DFT results

1. BaCa8As2P4 [P1]: optB88-vdW (remark: doubtful: it includes the strain energy of another functional's geometry) mixing energy relative to BaCa8As6 and BaCa8P6 in the R-3 structure 1.736 meV per atom